With rSCAN, we obtain for ordered Mg0.5Zn0.5O (R-3m, rhombohedral) (remark: doubtful: it includes the strain energy of another functional's geometry) a total-energy difference E − E_Pna21 of -7.36 meV atom⁻¹.